Computed values

tetragonal BaRuP (P4/nmm, #129) by PBEsol+DMFT → electronic heat capacity coefficient γ 4.863 mJ/(mol K²)
trigonal NiSnSb2 (P3m1, #156) by PBEsol+DMFT → electronic heat capacity coefficient γ 6.604 mJ/(mol K²)
ZnIn12Bi3 (P4/mmm) by DFT (r2SCAN) → energy above hull 90 meV/atom, cohesive energy 2.26 eV/atom, states at Fermi level 0.43 per eV per atom, unenhanced Sommerfeld coefficient 16.3 mJ/(mol K²), density 7.88 g/cm³, formation energy with spin-orbit coupling 0.057 eV/atom
orthorhombic Ba2SrO3 (Fddd, #70) by DFT (r2SCAN) → isochoric heat capacity (50 K) 44.4 J/(mol K), isochoric heat capacity (100 K) 91.8 J/(mol K), isochoric heat capacity (200 K) 127.8 J/(mol K), isochoric heat capacity (298 K) 138.6 J/(mol K), isochoric heat capacity (600 K) 147.0 J/(mol K), isochoric heat capacity (1000 K) 148.8 J/(mol K)
tetragonal HfCoNiIn (I-4m2, #119) by PBEsol+DMFT → electronic heat capacity coefficient γ 16.272 mJ/(mol K²)
hexagonal BaLaTe2 (P63/mmc, #194) by r2SCAN+rVV10 → energy above hull 50 meV/atom, cohesive energy 4.79 eV/atom, states at Fermi level 0.54 per eV per atom, unenhanced Sommerfeld coefficient 5.12 mJ/(mol K²), density 5.85 g/cm³, formation energy with spin-orbit coupling -1.922 eV/atom
orthorhombic Co2Cu7Sn3 (Imm2, #44) by PBEsol+DMFT → electronic heat capacity coefficient γ 22.58 mJ/(mol K²)
PrSiAs3 (Pna21) by DFT (r2SCAN) → energy above hull 30 meV/atom, states at Fermi level 0.07 per eV per atom, unenhanced Sommerfeld coefficient 0.85 mJ/(mol K²), density 5.51 g/cm³
trigonal CuInO (P3, #143) by PET-MAD, harmonic, on a structure that the potential relaxed and DFT didn't → ratio of the lowest phonon gap's upper edge to its lower (1 if there is no gap) by a learned potential 1, zero-point energy by a learned potential 44.9 meV per atom, vibrational entropy at 298 K by a learned potential 86.1 J/(mol K)
tetragonal CaCoRuC2 (I-4m2, #119) by DFT (r2SCAN) → energy above hull 173 meV/atom, cohesive energy 5.63 eV/atom, states at Fermi level 0.36 per eV per atom, unenhanced Sommerfeld coefficient 4.20 mJ/(mol K²), density 5.80 g/cm³
orthorhombic Mg5NiAu6 (Immm, #71) by DFT (r2SCAN) → energy above hull 39 meV/atom, cohesive energy 3.30 eV/atom, states at Fermi level 0.34 per eV per atom, unenhanced Sommerfeld coefficient 9.7 mJ/(mol K²), density 11.25 g/cm³, formation energy with spin-orbit coupling -0.498 eV/atom
monoclinic VMo4Al (C2/m, #12) by DFT (r2SCAN) → energy above hull 103 meV/atom, cohesive energy 5.25 eV/atom, states at Fermi level 0.68 per eV per atom, unenhanced Sommerfeld coefficient 9.54 mJ/(mol K²), density 8.48 g/cm³
tetragonal MgCd4O5 (I-4, #82) by DFT (r2SCAN) → vibrational entropy (50 K) 37 J/(mol K), vibrational entropy (100 K) 92 J/(mol K), vibrational entropy (200 K) 187 J/(mol K), vibrational entropy (298 K) 262 J/(mol K), vibrational entropy (600 K) 419 J/(mol K), vibrational entropy (1000 K) 542 J/(mol K)
trigonal ScTi3Sn2C2 (P3m1, #156) by DFT (r2SCAN) → energy above hull 52 meV/atom, cohesive energy 5.77 eV/atom, states at Fermi level 0.38 per eV per atom, unenhanced Sommerfeld coefficient 7.28 mJ/(mol K²), density 5.98 g/cm³, formation energy with spin-orbit coupling -0.791 eV/atom
tetragonal Ag2CdSiTe4 (I-42m, #121) by r2SCAN+rVV10, harmonic, at constant volume → harmonic heat capacity at 298 K by r2SCAN 191.2 J/(mol K)
CuMn2S4 (Fd-3m) by DFT (r2SCAN) → energy above hull 0.0 meV/atom, cohesive energy 3.96 eV/atom, states at Fermi level 0.37 per eV per atom, unenhanced Sommerfeld coefficient 6.16 mJ/(mol K²), density 4.14 g/cm³
rhombohedral TiRhCoGe (R3m, #160) by PBEsol+DMFT → electronic heat capacity coefficient γ 38.708 mJ/(mol K²)
tetragonal TaCo3 (I4/mmm, #139), (100) surface plane, 7.2 Å thick film by PBEsol+DMFT → electronic heat capacity coefficient γ 39.500 mJ/(mol K²)
chalcopyrite AgGaTe2 by PET-OMAD-S (machine-learned potential) → mean linear thermal expansion coefficient at 300 K 9.082 10⁻⁶/K, mean Grüneisen parameter at 300 K 0.937, heat capacity at constant pressure at 300 K 97.32 J/(mol K), entropy at 298.15 K 177.88 J/(mol K) [expt.: linear thermal expansion coefficient = 4.2 10⁻⁶/K, standard entropy = 186.8 J/(mol K) (298 K, EMF)]
cubic La4RhH12 (Im-3m, #229) by a learned potential, harmonic, at constant volume, without any electrons' part, on a structure that the potential relaxed and DFT didn't → harmonic heat capacity at 298 K by a learned potential 218 J/(mol K)
tetragonal Mg2Pd2Sn (P4/mbm, #127) by DFT (r2SCAN) → energy above hull 64 meV/atom, cohesive energy 3.53 eV/atom, states at Fermi level 0.31 per eV per atom, unenhanced Sommerfeld coefficient 3.70 mJ/(mol K²), density 7.06 g/cm³, formation energy with spin-orbit coupling -0.551 eV/atom
La3Ru (Cmcm) by DFT (r2SCAN) → energy above hull 65 meV/atom, cohesive energy 4.73 eV/atom, states at Fermi level 1.18 per eV per atom, unenhanced Sommerfeld coefficient 11.12 mJ/(mol K²), density 6.80 g/cm³
Hf3NiCo2 (P-3m1) by PBEsol+DMFT → electronic heat capacity coefficient γ 16.440 mJ/(mol K²)
monoclinic Hf4Zr3N8 (C2/m, #12) by DFT (r2SCAN) → energy above hull 32 meV/atom, cohesive energy 7.28 eV/atom, states at Fermi level 0.21 per eV per atom, unenhanced Sommerfeld coefficient 7.2 mJ/(mol K²), density 9.83 g/cm³, formation energy with spin-orbit coupling -1.886 eV/atom